We ran HISS on indium selenide (In$_{3}$Se$_{2}$) (space group C2/m) and found that its unit cell volume (Z = 2) is 270.1 Å³.
We ran MACE-MPA-0+D3(BJ) (machine-learned potential) on strontium tin sulfide (SrSnS$_{3}$) (space group R-3) and found that its conventional cell volume (hexagonal axes, 30 atoms) is 762.3 Å³.
We ran r2SCAN+D3(BJ) on SiGeSe4O12 (space group P-1) and found that its conventional cell volume (18 atoms) is 240.5 Å³ and its volume per atom is 13.36 Å³.
We ran r2SCAN+U on magnesium chromium oxide (Mg$_{3}$Cr$_{2}$O$_{7}$) (space group Cmc2$_{1}$) and found that its cell volume V is 457.4 Å³ and its number of formula units Z is 4.
When LiCu2Ge (space group Fm-3m) is calculated with AM05, the volume of the conventional unit cell (Z = 4) is 195.6 Å³.
When NaLaCdO3 (space group Imm2) is calculated with r2SCAN, the volume of the unit cell (Z = 2) is 175.2 Å³ and the volume per atom is 14.60 Å³.
We ran r2SCAN-L on Sc$_{6}$AsP$_{2}$S$_{3}$ (space group C2/m) and found that its cell volume V (Z = 2) is 443.8 Å³.
We ran r2SCAN on indium niobium oxide (InNb$_{3}$O$_{9}$) (space group Cc) and found that its unit cell volume is 641.2 Å³ and its number of formula units Z is 4.
When Y3P2 (space group R-3m) is calculated with MACE-MPA-0 (machine-learned potential), the volume of the conventional unit cell (hexagonal axes, 15 atoms) is 391.5 Å³.
We ran r2SCAN on scandium gallium iridium oxide (Sc$_{2}$Ga$_{5}$IrO$_{12}$) (space group P-1) and found that its unit cell volume is 453.2 Å³, its number of formula units Z is 2 and its volume per atom is 11.33 Å³.
We ran SevenNet-0 (machine-learned potential) on CuAl$_{2}$ (copper dialuminide) (space group P-3m1) and found that its volume of the unit cell is 43.86 Å³ and its number of formula units Z is 1.
When lead titanium tin oxide (Pb$_{2}$TiSnO$_{6}$) (space group Pmm2) is calculated with MACE-MPA-0 (machine-learned potential), the volume of the conventional unit cell (10 atoms) is 137.3 Å³ and the volume per atom is 13.73 Å³.
When CrMnSb$_{2}$O$_{8}$ (space group Cmmm) is calculated with PBEsol (remark: not the ground state), the unit cell volume (24 atoms) is 261.2 Å³.
We ran r2SCAN+rVV10 on strontium lead selenide (SrPb$_{3}$Se$_{4}$) (space group I4/mmm) and found that its conventional cell volume is 469.4 Å³, its number of formula units Z is 2 and its volume per atom is 29.34 Å³.
We ran PW91 on hafnium zirconium nitride (HfZr$_{2}$N$_{3}$) (space group I4/mmm) and found that its volume of the unit cell is 144.9 Å³ and its number of atoms in the cell is 12.
We ran HSE06 on Ga$_{2}$AlAsSb$_{2}$ (space group I-4m2) and found that its conventional cell volume is 259.6 Å³, its number of formula units Z is 2 and its volume per atom is 21.63 Å³.
We ran PET-MAD-S 1.6 (machine-learned potential) on BaHfCCl (space group R3m) and found that its unit cell volume (hexagonal axes) is 247.6 Å³, its number of atoms in the cell is 12 and its volume per atom is 20.64 Å³.
When Mo2Rh3Ag3 (space group Amm2) is calculated with r2SCAN+SOC, the unit cell volume is 246.1 Å³ and the number of formula units Z is 2.
When BaNiGe (space group Cmce) is calculated with MACE-MPA-0 (machine-learned potential), the cell volume (24 atoms) is 616.8 Å³.
When HfTiO4 (space group Pc) is calculated with PET-OMat-S (machine-learned potential), the cell volume is 131.6 Å³ and the number of atoms in the cell is 12.
When lanthanum rhodium germanide (LaRhGe) (space group Pnma) is calculated with r2SCAN, the conventional cell volume (12 atoms) is 248.4 Å³ and the volume per atom is 20.70 Å³.
We ran r2SCAN+rVV10 on TbLuCl6 (space group R-3) and found that its unit cell volume (hexagonal axes, Z = 3) is 643.7 Å³.
When NaFe(TeO3)2 (space group P21/c) is calculated with r2SCAN, the unit cell volume (20 atoms) is 264.8 Å³.
When magnesium zinc oxide (Mg$_{2}$ZnO$_{3}$) (space group C2/m) is calculated with PBE, the unit cell volume (24 atoms) is 234.9 Å³.